Computed values

compound, symmetry, theory, refractive index at long wavelengths, electronic permittivity, refractive index at 589 nm, birefringence at long wavelengths, birefringence at 589 nm, onset of direct absorption at 1 per μm [eV]
LiBa₃US₆, R3̄c, r²SCAN+rVV10 shifted to the HSE06 gap, 2.25, 5.07, 2.37, 0.011, 0.009, 3.18